First-principles data

Q: What does r2SCAN give for NbMo₄Ge₁₀ (No. 139)?
A: The unit cell volume is 458.4 Å³, the number of formula units Z is 2 and the volume per atom is 15.28 Å³.

Q: What does vdW-DF2 give for Sn3Si3N8 (P-6)?
A: The unit cell volume (14 atoms) is 200.5 Å³.

Q: What does PET-OMat-S (machine-learned potential) give for Cd2HgTe3 (Imm2)?
A: The unit cell volume (Z = 2) is 438.9 Å³ and the volume per atom is 36.58 Å³.

Q: What does HSE06 give for Ti₃Rh₆SnGe₂ (No. 71)?
A: The unit cell volume (Z = 2) is 345.3 Å³.

Q: What does r2SCAN give for CeCoC (P21/c)?
A: The unit cell volume (Z = 4) is 176.4 Å³.

Task: estimate the r²SCAN0 result for NbSe3 (P21/m).
Answer: unit cell volume (24 atoms) 536.9 Å³ and volume per atom 22.37 Å³

Q: What does LAK give for Sc₆AsN₅ (No. 157)?
A: The unit cell volume (Z = 1) is 196.4 Å³.

Task: estimate the SevenNet-l3i5 (machine-learned potential) result for Pr₃CdC (No. 221).
Answer: unit cell volume (5 atoms) 138.3 Å³ and volume per atom 27.67 Å³